formula	functional	remark	result
film of LaVO4(010) on InSe(0001) [P-6m2]	r2SCAN+rVV10	-	work of interfacial separation 0.27 J m⁻²; shortest interatomic distance across the interface 3.06 Å; potential step due to the interface dipole 0.15 eV
film of RbTmS2(10-14) on As2Se3(010)	r2SCAN+rVV10	-	work of interfacial separation 0.376 J m⁻²; shortest interatomic distance across the interface 3.23 Å; potential step due to the interface dipole -0.590 eV
film of Pr(0001) on rhombohedral MoS2(0001)	r2SCAN+rVV10	this method failed a lab check: work of separation	work of interfacial separation 1.48 J m⁻²
film of BaSrTi2O6(110) [perovskite (100)] on AlP(100), lattice match 2	r2SCAN+rVV10	-	work of interfacial separation 1.84 J m⁻²; shortest interatomic distance across the interface 1.75 Å; potential step due to the interface dipole -0.550 eV